Computed values

Within r²SCAN+rVV10, ZrInTbS<sub>5</sub> (space group P-1) is found to have a unit cell volume of 390.2 Å³ and a number of atoms in the cell of 16.

CsTlV2F6 (space group P-6m2) was studied in r²SCAN+U, where its unit cell volume (10 atoms) equals 174.4 Å³.

Within LDA, MnTe (manganese telluride) (space group P6<sub>3</sub>/mmc) is found to have a unit cell volume of 86.08 Å³ and a number of formula units Z of 2.

Within PBEsol, Mo<sub>3</sub>V<sub>2</sub>Ta (space group I4/mmm) is found to have a unit cell volume of 355.6 Å³ and a number of formula units Z of 4.

Al<sub>4</sub>Te<sub>2</sub>SeS (space group P3m1) was studied in PET-OMAD-S+D3(BJ) (machine-learned potential), where its unit cell volume equals 201.6 Å³ and its number of formula units Z equals 1.

NaTeAsO<sub>5</sub> (space group P-1) was studied in r2SCAN, where its unit cell volume (16 atoms) equals 230.3 Å³.

Within PBE, Cu (copper) is found to have a unit cell volume of 48.08 Å³ and a number of atoms in the cell of 4.

Within PET-OMAD-S (machine-learned potential), AlGaP2 (space group P-4m2) is found to have a unit cell volume of 81.18 Å³, a number of formula units Z of 1 and a volume per atom of 20.29 Å³.